First-principles data

Within r2SCAN, Ni2Ti2Zr (P4/mbm) is found to have a perceptual lightness L* of 79, a color coordinate a* of 2, a CIELAB b* of 2 and a CIELAB chroma of 3.
Within MS-PBEl, BaCaMnO4 (I4mm) (on the lattice of BaSrMnO4) is found to have a net magnetization of 0.00 μ_B/atom.
Within r²SCAN+rVV10 and r²SCAN, AuYTe2 (Cm) is found to have an electron Fröhlich coupling constant of 0.721, an e⁻ polaron binding energy of 13 meV, a valence-band Fröhlich constant of 0.739, an E_bind of the hole polaron of 13 meV, an effective mass of the hole polaron of 0.51 mₑ and a mean longitudinal optical phonon energy of 17 meV.
Within r²SCAN+rVV10, YNi2(100)/hafnium nitride (100) is found to have a W_sep of 2.59 J/m², a shortest interfacial contact distance of 1.89 Å and a contact potential of 1.77 eV.
W3SSe5 (Cm) was studied in GFN1-xTB (tight binding) (remark: doubtful: it relaxed to a cell whose proportions differ from the given one's by over 8%), where its average volume per atom equals 18.4 Å³ per atom.
Zr4SrN6 (Cmcm) was studied in r2SCAN, where its mean on-site force constant Φii of Sr equals 142 N/m, its mean on-site force constant Φii of Zr equals 290 N/m and its mean on-site force constant Φii of N equals 201 N/m.
Within TM, Ca2Ir3As4 (P4mm) (+0.75% uniaxial strain along [001]) (remark: doubtful) is found to have a density of states within about 0.2 eV of the Fermi energy of 0.405 states/eV per atom.
Within r2SCAN, Y2CaS3 (P-3m1) is found to have a 3d-projected local density of states at the Fermi level per eV per calcium atom of 0.22, a 4d-projected local density of states at the Fermi level per eV per yttrium atom of 0.65 and a 3p-projected local density of states at the Fermi level per eV per sulfur atom of 0.042.
Within r²SCAN + spin-orbit coupling, electrons in Bi3SbS6 (P21/m) (remark: The undoped crystal's own electrons and holes change the coefficient by 10 μV/K or more up to 10¹⁸ per cm³ at 900 K, and the second set's often at heavier doping and lower temperature too. Those values hang on the gap, and on giving electrons and holes the same relaxation time. r2SCAN usually makes a gap too narrow. HSE06 gives these bands a gap of 1.19 eV) is found to have a S at carrier concentration 1e+18 cm⁻³ and T = 300 K of -455 μV K⁻¹, a S at carrier concentration 1e+19 cm⁻³ and T = 300 K of -262 μV K⁻¹, a S at carrier concentration 1e+20 cm⁻³ and T = 300 K of -97 μV K⁻¹ and a S at carrier concentration 1e+21 cm⁻³ and T = 300 K of -32 μV K⁻¹.
Nb2Mg (I4/mmm) was studied in HISS (remark: without LO-TO splitting), where its highest optical phonon frequency at Γ equals 292 cm-1.
Ga4Ag2Y3 (C2/m) was studied in r2SCAN, where its elastic stiffness constant C44 equals 53.3 GPa, its elastic stiffness constant C55 equals 42.6 GPa, its elastic stiffness constant C66 equals 57.2 GPa, its elastic stiffness constant C15 equals -15.4 GPa, its elastic stiffness constant C25 equals -1.3 GPa and its elastic stiffness constant C35 equals -17.0 GPa.
Within MS0, Re7V2 (P-3m1) ((0001) in-plane biaxial strain of -2.4%, no out-of-plane cell relaxation) is found to have a density of states within about 0.2 eV of the Fermi energy of 0.720 states/eV per atom.
Within r2SCAN, Pd6Pt2Ge (P-1) is found to have a mean interband ε″ (800–2500 nm) of 64.
Electrons in the conduction band of Y4Si2O7S3 (I41/amd) was studied in r²SCAN + spin-orbit coupling, where its S at carrier concentration 1e+18 cm⁻³ and T = 600 K equals -624 μV K⁻¹, its S at carrier concentration 1e+19 cm⁻³ and T = 600 K equals -426 μV K⁻¹ and its S at carrier concentration 1e+20 cm⁻³ and T = 600 K equals -229 μV K⁻¹.
C11H14N2OS (P-1) was studied in r²SCAN+rVV10, where its average Bader charge of C equals 0.22 e, its average Bader charge of H equals 0.11 e, its average Bader charge of O equals -1.22 e, its average Bader charge of N equals -1.32 e and its average Bader charge of S equals -0.03 e.
Within r²SCAN+D3(BJ)-ATM, Mg3Cd3S2Se4 (P3m1) is found to have a softest optical mode frequency at q = 0 (negative if unstable) of 24.13 cm-1, a relative permittivity εr (electronic contribution, averaged over directions) of 4.960 and a polarization-averaged long-wavelength refractive index of 2.227.